DFT results

The (001) face of tetragonal Ti2CN (space group P4/mmm, tetragonal) was studied in r2SCAN, where its surface energy per unit area equals 1.58 J/m^2.
Within r2SCAN, the (210) face of cubic lead(II) bromide (space group Fm-3m, cubic) is found to have a surface energy per unit area of 0.16 J/m^2.
Within r2SCAN+rVV10, the (001) face of tetragonal bismuth chloride oxide (space group P4/nmm, tetragonal) is found to have a surface energy per unit area of 0.22 J/m^2.
Within PET-OMAD-S (machine-learned potential), the (100) surface of K2CaSn2S4 (space group C2/m) (6.5 Å film) is found to have a surface energy per unit area of 0.35 J/m^2.
The (411) face of orthorhombic Y3Ag4Al4 (space group Immm, orthorhombic) was studied in r2SCAN, where its surface energy per unit area equals 1.20 J/m^2.
The (10-12) face of trigonal Ge3Te2Se (space group P3m1, trigonal) was studied in r2SCAN+rVV10, where its surface energy per unit area equals 0.36 J/m^2.
Within LDA, the (010) surface of Mg2Pt3Al (space group Cmmm) (6.2 Å film) (remark: doubtful: it includes the strain energy of another functional's geometry) is found to have a surface energy per unit area of 1.99 J/m^2.
The (311) surface of Ho2Al3Si2 (space group C2/m) was studied in r2SCAN, where its surface energy per unit area equals 1.19 J/m^2.
Within HSE06, the (110) face of tetragonal FeCoPdNi (space group P4mm, tetragonal) (7.2-Å-thick slab) (remark: doubtful: it includes the strain energy of another functional's geometry) is found to have a surface energy per unit area of 1.48 J/m^2.
Within r2SCAN, the (2-10) face of triclinic CuHf15O32 (space group P1, triclinic) (remark: may be polar) is found to have a surface energy per unit area of 1.45 J/m^2.
Within r2SCAN, the (21-30) face of hexagonal Hf5Sn3B (space group P63/mcm, hexagonal) is found to have a surface energy per unit area of 1.57 J/m^2.
The (010) face of monoclinic Sb3O2F5 (space group P2/c, monoclinic) was studied in r2SCAN+rVV10, where its surface energy per unit area equals 0.26 J/m^2.